According to DFT (PBEsol), Al4CN2O (space group I-42m) has a conventional cell volume of 173.7 Å³ and a number of formula units Z of 2.